DFT results

r²SCAN run on Th(AsO4)Cl [Cmcm, No. 63] finished: unit cell volume (28 atoms) = 487.5 Å³
r²SCAN run on Nb3Co2Cu [P4/mmm, No. 123] finished: volume of the unit cell = 85.05 Å³, number of formula units Z = 1
GGA-PBEsol run on LiScPdGe [P-43m, No. 215] finished: volume of the conventional unit cell = 255.9 Å³, number of formula units Z = 4
GGA-PBEsol run on Ta3C4 [Immm, No. 71] (remark: doubtful: the cell's symmetry or starting geometry may have kept it from a lower structure) finished: cell volume V (Z = 2) = 142.7 Å³
r²SCAN run on K2MgGeS4 [I-42m, No. 121] finished: unit-cell volume (16 atoms) = 383.2 Å³
rVV10 run on TiPtS2Se2 [P3m1] finished: conventional cell volume (Z = 1) = 127.3 Å³
GGA-PBEsol run on InAlO3 [C2/m, No. 12] finished: cell volume V = 236.2 Å³, number of atoms in the cell = 20
r²SCAN run on Na3Al5Se8 [P422, No. 89] finished: cell volume (16 atoms) = 374.2 Å³